Simulation summary

When TiW<sub>3</sub>P<sub>6</sub>O<sub>24</sub> in P1 is calculated with r2SCAN+U, the magnetic moment per formula unit is 0.00 μB.

When PtTmAs in P-6m2 is calculated with revTPSS (remark: 4f moments left out), the net magnetic moment is 0.00 μB per formula unit.

When cesium hexachlorotitanate in Fm-3m is calculated with r2SCAN+rVV10, the magnetic moment per formula unit is 0.00 μB.

We ran B3LYP on SnGe<sub>3</sub>Se<sub>4</sub> in R3 and found that its M<sub>tot</sub> is 0.00 μB per formula unit.

When Cs5As3O10 in P212121 is calculated with r2SCAN+rVV10, the total spin moment is 0.00 μB/formula unit.

We ran DFT-r2SCAN on MnK<sub>2</sub>As in P4/nmm and found that its magnetic moment is 0.00 μB/formula unit.

When Mn<sub>3</sub>Li<sub>4</sub>O<sub>8</sub> in C2/m is calculated with r2SCAN+U (remark: the magnetic order is undecided), the net moment is 9.0 μB/formula unit.

When Fe<sub>3</sub>Ni in R-3m is calculated with DFT-PBEsol, the magnetic moment is 8.20 μB/formula unit.

When MgAg<sub>15</sub>SiP<sub>15</sub>N<sub>32</sub> in P1 is calculated with r2SCANh, the total magnetic moment is 0.00 μB per formula unit.

We ran DFT-HSE06 on double perovskite NiSr<sub>2</sub>TeO<sub>6</sub> in C2/m and found that its M<sub>tot</sub> is 0.00 μB per formula unit.

When Ta<sub>2</sub>NaO<sub>4</sub>Cl<sub>3</sub> in I4/mmm is calculated with r2SCAN+rVV10, the total magnetic moment is 0.00 μB/formula unit.

When FePd in Pm-3m is calculated with DFT-r2SCAN (remark: not the ground state), the total magnetic moment is 3.56 μB per formula unit.

When CPN<sub>3</sub> in P2<sub>1</sub>2<sub>1</sub>2<sub>1</sub> is calculated with r2SCAN+rVV10, the net moment is 0.00 μB/formula unit.

We ran BEEF-vdW on TiMn2Co6As6 in R-3 (remark: another spin order may be lower) and found that its net moment is 7.74 μB/formula unit.

When TiCu<sub>3</sub>S<sub>4</sub> in P-43m is calculated with DFT-r2SCAN, the total spin moment is 0.81 μB per formula unit.

We ran DFT-r2SCAN on RbAlP in C2/m and found that its magnetic moment per formula unit is 0.00 μB.

We ran WC on CuZn<sub>7</sub>O<sub>8</sub> in P4/mmm and found that its magnetic moment is 0.48 μB/formula unit.

We ran DFT-r2SCAN on 15R-silicon carbide and found that its total magnetic moment per formula unit is 0.00 μB.

We ran DFT-r2SCAN on IrRu<sub>11</sub>Ba<sub>20</sub>O<sub>48</sub> in Pm and found that its total spin moment per formula unit is 1.00 μB.

We ran DFT-PBEsol on NiCoFe<sub>2</sub> in P4/mmm and found that its net moment per formula unit is 7.89 μB.

We ran DFT-r2SCAN on Rh<sub>5</sub>Fe<sub>2</sub>Si in Pbam and found that its net moment per formula unit is 9.8 μB.

When CoMnSe<sub>2</sub> in P-4m2 is calculated with DFT-HSE06 (remark: doubtful; other calculations of this phase find no net moment), the magnetic moment is 2.0 μB per formula unit.

We ran DFT-r2SCAN on Al<sub>8</sub>Cr<sub>4</sub>Y in I4/mmm and found that its total magnetic moment per formula unit is 0.00 μB.

When RuMoSi in F-43m is calculated with r2SCAN+rVV10, the net moment is 0.00 μB/formula unit.

We ran DFT-PBE on LaB2C2 in I4/mcm and found that its net moment is 0.00 μB/formula unit.

We ran PBEsol+U on CdMnSe2 in R3m (remark: not the ground state) and found that its M<sub>tot</sub> is 5.0 μB per formula unit.

We ran r2SCAN+rVV10 on SrPtZn in Pnma and found that its magnetic moment is 0.00 μB/formula unit.

We ran r2SCAN+rVV10 on VBi<sub>2</sub>Te<sub>4</sub> in R-3m (remark: the magnetic order is undecided) and found that its net magnetisation per formula unit is 3.00 Bohr magnetons.

When GdBaO<sub>3</sub> in R-3c is calculated with DFT-r2SCAN, the net magnetisation per formula unit is 6.0 Bohr magnetons.

We ran rev-vdW-DF2 on Sb<sub>2</sub>Te<sub>5</sub> in P-3m1 and found that its total spin moment per formula unit is 0.00 μB.

We ran DFT-r2SCAN on Zn<sub>2</sub>FeHf<sub>6</sub> in P-62m and found that its magnetic moment per formula unit is 0.00 μB.

When Pd5Al6 in Immm is calculated with DFT-r2SCAN, the net moment per formula unit is 0.00 μB.